DFT results

VCu4O4 (Immm) was studied in HSE06, where its total magnetic moment equals 0.00 μB/formula unit.
WFeCoCs3N4 (P-1) was studied in r2SCAN (remark: the magnetic order is undecided), where its magnetic moment equals 1.0 μB per formula unit.
CoMnO2 (I41/amd) was studied in AM05 (remark: another spin order may be lower), where its total magnetic moment equals 6.87 μB per formula unit.
Within r2SCAN, La2CrO6 (C2/c) is found to have a net moment per formula unit of 0.00 μB.
RbGaI3 (P21/c) was studied in r2SCAN, where its net magnetic moment equals 0.00 μB/formula unit.
Within r2SCAN, PtCo (P4/nmm) is found to have a magnetic moment of 2.3 μB per formula unit.
corundum-type V2O3 (R-3c) was studied in r2SCAN (remark: the magnetic order is undecided), where its total magnetic moment per formula unit equals 0.00 μB.
3R-CrAgO2 was studied in r2SCAN, where its net magnetic moment per formula unit equals 0.00 μB.
Within r2SCAN, SnCaGe6Se8 (Immm) is found to have a magnetic moment of 0.00 μB/formula unit.
Within HLE17, V2Ru4GaSi (P42/mmc) (remark: another spin order may be lower) is found to have a total magnetic moment of 1.69 μB per formula unit.
K2TeO3 (P-3) was studied in r2SCAN, where its total spin moment equals 0.00 μB per formula unit.
Within r2SCAN+rVV10, NaSnO(AsO4) (C2/c) is found to have a net magnetic moment per formula unit of 0.00 μB.
CoMnY2Ge2C (Cm) was studied in r2SCAN, where its magnetic moment equals 0.00 μB per formula unit.
Within r2SCAN, MnRbN2 (Cmce) is found to have a magnetic moment per formula unit of 0.00 μB.
CaSiN2 (Pna21) was studied in r2SCAN, where its total spin moment equals 0.00 μB/formula unit.
Within r2SCAN+rVV10, Cs2AuF (Pnma) is found to have a net magnetic moment per formula unit of 0.00 μB.